- Ba(NO3)Cl [No. 62]: r2SCAN meta-GGA rms atomic displacement of barium per Cartesian direction at 0 K 0.043 angstrom, rms atomic displacement of nitrogen per Cartesian direction at 0 K 0.058 angstrom, rms atomic displacement of chlorine per Cartesian direction at 0 K 0.059 angstrom, rms atomic displacement of oxygen per Cartesian direction at 0 K 0.075 angstrom
- Ca5V3O12F [P-1]: r2SCAN meta-GGA rms atomic displacement of calcium per Cartesian direction at 0 K 0.050 angstrom, rms atomic displacement of vanadium per Cartesian direction at 0 K 0.039 angstrom, rms atomic displacement of oxygen per Cartesian direction at 0 K 0.064 angstrom, rms atomic displacement of fluorine per Cartesian direction at 0 K 0.070 angstrom
- BaYAgSe2S [No. 63]: r²SCAN+rVV10 rms atomic displacement of silver per Cartesian direction at 0 K 0.045 angstrom, rms atomic displacement of barium per Cartesian direction at 0 K 0.040 angstrom, rms atomic displacement of yttrium per Cartesian direction at 0 K 0.040 angstrom, rms atomic displacement of selenium per Cartesian direction at 0 K 0.043 angstrom, rms atomic displacement of sulfur per Cartesian direction at 0 K 0.051 angstrom
- Gd3CCl3 [No. 214]: r2SCAN meta-GGA rms atomic displacement of gadolinium per Cartesian direction at 0 K 0.034 angstrom, rms atomic displacement of carbon per Cartesian direction at 0 K 0.064 angstrom, rms atomic displacement of chlorine per Cartesian direction at 0 K 0.054 angstrom
- InGa2N3 [No. 36]: r2SCAN meta-GGA rms atomic displacement of indium per Cartesian direction at 0 K 0.033 angstrom, rms atomic displacement of gallium per Cartesian direction at 0 K 0.035 angstrom, rms atomic displacement of nitrogen per Cartesian direction at 0 K 0.050 angstrom
- Li2PdH2 [I4/mmm]: r2SCAN meta-GGA rms atomic displacement of lithium per Cartesian direction at 0 K 0.090 angstrom, rms atomic displacement of palladium per Cartesian direction at 0 K 0.041 angstrom, rms atomic displacement of hydrogen per Cartesian direction at 0 K 0.153 angstrom
- half-Heusler DyPdBi: r2SCAN meta-GGA rms atomic displacement of dysprosium per Cartesian direction at 0 K 0.033 angstrom, rms atomic displacement of palladium per Cartesian direction at 0 K 0.039 angstrom, rms atomic displacement of bismuth per Cartesian direction at 0 K 0.031 angstrom
- SrLa2O4 [Fd-3m]: r2SCAN meta-GGA rms atomic displacement of strontium per Cartesian direction at 0 K 0.041 angstrom, rms atomic displacement of lanthanum per Cartesian direction at 0 K 0.034 angstrom, rms atomic displacement of oxygen per Cartesian direction at 0 K 0.062 angstrom
- CsK2AuO2 [No. 62]: r2SCAN meta-GGA rms atomic displacement of cesium per Cartesian direction at 0 K 0.049 angstrom, rms atomic displacement of potassium per Cartesian direction at 0 K 0.062 angstrom, rms atomic displacement of gold per Cartesian direction at 0 K 0.038 angstrom, rms atomic displacement of oxygen per Cartesian direction at 0 K 0.071 angstrom
- CrMnAs [No. 129]: r2SCAN meta-GGA rms atomic displacement of chromium per Cartesian direction at 0 K 0.046 angstrom, rms atomic displacement of manganese per Cartesian direction at 0 K 0.050 angstrom, rms atomic displacement of arsenic per Cartesian direction at 0 K 0.041 angstrom
- MgTiRhGa [F-43m]: r2SCAN meta-GGA rms atomic displacement of magnesium per Cartesian direction at 0 K 0.054 angstrom, rms atomic displacement of titanium per Cartesian direction at 0 K 0.042 angstrom, rms atomic displacement of rhodium per Cartesian direction at 0 K 0.036 angstrom, rms atomic displacement of gallium per Cartesian direction at 0 K 0.041 angstrom
- GaAlTe2 [No. 187]: r²SCAN+rVV10 rms atomic displacement of gallium per Cartesian direction at 0 K 0.047 angstrom, rms atomic displacement of aluminum per Cartesian direction at 0 K 0.057 angstrom, rms atomic displacement of tellurium per Cartesian direction at 0 K 0.043 angstrom